Computed values

| Compound | Space group | Method | Bulk modulus B_0 [GPa] | measured |
|---|---|---|---|---|
| SbOSe | C2 | r²SCAN+rVV10 | 22 | - |
| calcium molybdate | I41/amd, tetragonal | r²SCAN | 80 | CaMoO4 (I41/a): bulk modulus = 81.92 GPa (293 K, adiabatic, Hill average from single-crystal elastic constants) |